DFT results

At the r2SCAN+rVV10 level, HfIr3(100) on Ba3In2O6(001) shows a shortest distance across the interface of 1.99 angstrom and an interfacial dipole of 2.51 eV.

According to r2SCAN+U and HSE06, Cs2CoSiO4 (Cmc21) has a high-frequency dielectric constant of 2.88, an ε_ionic of 5.02, a refraction index of 1.70, a double refraction of 0.041, a sub-bandgap reflectance of 0.067 and an electronic polarizability α_e of 13.7 Å³ per formula unit.

At the r2SCAN level, cubic CZr2 shows a cell volume per atom of 17.5 A^3/atom.

At the r2SCAN+rVV10 level, C30H35N3O4 (P1) shows a conduction-band density-of-states effective mass of 5.2 m0, an effective density of states at the conduction band edge at room temperature of 3e+20 per cm³, an E_CB2 − E_CB1 of 0.25 eV, an effective mass of a hole (m*_h) of 36 m0, a density-of-states mass m_d* for holes of 11 m0 and an effective valence band density of states (300 K) of 9e+20 per cm³.

According to r2SCAN, CrRhTiZn (F-43m, #216) has a local magnetic moment on Ti of -0.28 Bohr magnetons, a local magnetic moment on Cr of 3.12 Bohr magnetons and a local magnetic moment on Rh of 0.07 Bohr magnetons.

At the r2SCAN+U level, Ni2O4Sr (P21/m, #11) shows an elastic constant C11 of 256 GPa, an elastic constant C12 of 65.7 GPa, an elastic constant C13 of 97.7 GPa, an elastic constant C22 of 256 GPa, an elastic constant C23 of 61.9 GPa and an elastic constant C33 of 207 GPa.

At the r2SCAN+rVV10 level, P21/m TaS3(10-1) on Ibam Ba2ZnSb2(010) (remark: this method failed a lab check: work of separation) shows a work of interfacial separation of 0.58 J/m².

According to r2SCAN, La2NbO10RbTi2 (P4mm, #99) has a crystal density of 5.21 g/cm3, a decomposition energy (negative if stable) of 18 meV/atom and an E_coh per atom of 6.64 eV per atom.

According to OFR2, ordered W0.625Mo0.375 (Pmm2, #25) has a density of states within about 0.4 eV of the Fermi energy of 0.525 states/eV per atom.

According to PET-OMat-S (machine-learned potential), a neutral zirconium-site vacancy in ordered Zr0.5Ti1.5Ge (I4mm, #107) (pure-element reservoirs, 30-atom supercell) has a formation energy of 3.85 eV.

At the r2SCAN+U+rVV10 level, Cu2MoO4 (Fddd, #70) shows a crystal density of 4.28 g/cm3 and a decomposition energy (negative if stable) of 124 meV/atom.

At the r2SCAN level, AuBiO2 (P63/mmc) shows a lattice parameter a of 3.736 angstrom, a c of 12.22 angstrom, a crystal density of 9.845 g/cm3 and an average nearest-neighbor distance ⟨d_NN⟩ of 2.110 angstrom.

According to r2SCAN, Mg2Co2Sn (P4/mbm) has a mean Bader effective charge Q_B of Mg of 1.55 e, a mean Bader effective charge Q_B of Co of -1.18 e and a mean Bader effective charge Q_B of Sn of -0.75 e.

According to PET-OMat-S (machine-learned potential), RhAu2Zn4 (I4/mmm) has a lowest optical-branch frequency at the BZ center (negative for an imaginary mode) of 45.84 1/cm.

At the CHGNet 0.3.0 (machine-learned potential) level, TiS (P-6m2) shows a lowest optical-branch frequency at the BZ center (negative for an imaginary mode) of 198.1 1/cm.

At the vdW-DF-cx level, NTi shows an isotropic shear modulus of 201 GPa, an isotropic modulus of elasticity E of 492 GPa, an effective isotropic Poisson ratio of 0.225, a C11 of 646 GPa, a C12 of 125 GPa and a C13 of 125 GPa. Measurements on NTi (Fm-3m) find a shear modulus of 192 GPa (cubic), a Young's modulus of 450 GPa (298 K), a Poisson's ratio of 0.25, a C11 of 631 GPa (cubic) and a C12 of 165 GPa (cubic).